Computed values

AlPd2Pt (P4/mmm, tetragonal) by r2SCAN => unit cell volume 58.02 Å³, number of formula units Z 1
CGeNdOs2 (Cmcm, orthorhombic) by r2SCAN => conventional cell volume 326.2 Å³, number of formula units Z 4
AsFeO4 (Cmcm, orthorhombic) by PBEsol => unit cell volume (Z = 4) 279.2 Å³, volume per atom 11.63 Å³
AlBaMgPt2 (I-4m2, tetragonal) by PET-MAD-S 1.6 (machine-learned potential) => cell volume V 217.9 Å³, number of atoms in the cell 10
FeGdH6Mg (F-43m, cubic) by r2SCAN => cell volume V 303.5 Å³, number of atoms in the cell 36
In24TaAs7O56 (C2) by r2SCAN => unit cell volume 2029 Å³, number of formula units Z 2
Zn3MoN4 (Pm) by PET-OMAD-S (machine-learned potential) => unit cell volume 98.19 Å³, number of atoms in the cell 8
CoRhSb2Zr2 (Pm, monoclinic) by r2SCAN => cell volume (Z = 4) 473.5 Å³
AlNTi2 (R3m, rhombohedral) by rSCAN => cell volume V (hexagonal axes) 156.9 Å³, number of formula units Z 3
GaRh2Zr (Fm-3m, cubic) by r2SCAN => unit cell volume (Z = 4) 249.0 Å³, volume per atom 15.56 Å³
Fe2GaNi inverse Heusler alloy by r2SCAN => unit cell volume (16 atoms) 187.2 Å³
B6P (R-3m, rhombohedral) by PET-OMAD-S (machine-learned potential) => conventional cell volume (hexagonal axes) 364.2 Å³, number of atoms in the cell 42